Calculated properties

Calculations on FeB-type titanium monosilicide (TiSi) (space group Pnma, No. 62) with r²SCAN yield a heat capacity at constant pressure at 300 K of 42.8 J/(mol K), a specific heat at 300 K of 0.564 J/(g K) and an electrons part of heat capacity of 0.4 J/(mol K). In experiments on TiSi (Pnma), the heat capacity is 45.4 J/(mol K) (298 K).